{"compound": "MgGeSe2", "space_group": "R-3m, #166", "method": "DFT-r2SCAN", "calculated band gap [eV]": 0.98}
{"compound": "Rb2Li2GeO4", "space_group": "C2/m, #12", "method": "DFT (LDA)", "electron effective mass [m_e]": 0.38}
{"compound": "YMgSn2", "space_group": "P4/mmm, #123", "method": "DFT-r2SCAN", "field gradient Vzz (Y) [×10²¹ V/m²]": -1.04, "field gradient's asymmetry (Y)": 0.00, "field gradient Vzz (Mg) [×10²¹ V/m²]": 0.70, "field gradient's asymmetry (Mg)": 0.00, "quadrupole coupling size (Mg) [MHz]": 3.35, "highest NQR line (Mg) [MHz]": 1.01}
{"compound": "zinc metavanadate", "space_group": "Pbcn, #60", "system": "Si_V center", "method": "r2SCAN with HSE06 band edges", "remark": "further charges may be stable", "unpaired electrons (charge 0)": 1, "unpaired electrons (charge -1)": 0.00}
{"compound": "SnV2(PO4)3", "space_group": "C2, #5", "method": "r2SCAN+U", "mean Bader basin volume (Sn) [Å³]": 23.9, "mean Bader basin volume (V) [Å³]": 7.4, "mean Bader basin volume (P) [Å³]": 2.8, "mean Bader basin volume (O) [Å³]": 15.5}
{"compound": "LaRhC2", "space_group": "P41, #76", "system": "holes", "method": "r2SCAN + spin-orbit coupling", "remark": "The undoped crystal's own electrons and holes change the coefficient by 10 μV/K or more up to 10²⁰ per cm³ at 300 K, up to 10²⁰ at 600 K and up to 10²¹ at 900 K, and the second set's often at heavier doping and lower temperature too. Those values hang on the gap, and on giving electrons and holes the same relaxation time. r2SCAN can close a real gap. HSE06 gives these bands a gap of 0.19 eV", "Seebeck coefficient at 300 K (doping 1e+18 per cm³) [μV/K]": 36, "Seebeck coefficient at 300 K (doping 1e+19 per cm³) [μV/K]": 48, "Seebeck coefficient at 300 K (doping 1e+20 per cm³) [μV/K]": 120, "Seebeck coefficient at 300 K (doping 1e+21 per cm³) [μV/K]": 40}
{"compound": "copper(II) metaarsenite", "space_group": "P42/mbc, #135", "method": "DFT-r2SCAN", "elastic constant (C11) [GPa]": 34.3, "elastic constant (C12) [GPa]": 27.2, "elastic constant (C13) [GPa]": 17.8, "elastic constant (C33) [GPa]": 166, "elastic constant (C44) [GPa]": 16.8, "elastic constant (C66) [GPa]": 24.6}
{"compound": "PbSb2Te4", "space_group": "R-3m", "method": "r2SCAN+rVV10", "gap slope with pressure [meV/GPa]": -136, "calculated gap slope with log volume [eV]": 4.28, "calculated least direct gap slope with log volume [eV]": 4.28, "hydrostatic bulk modulus [GPa]": 31.6}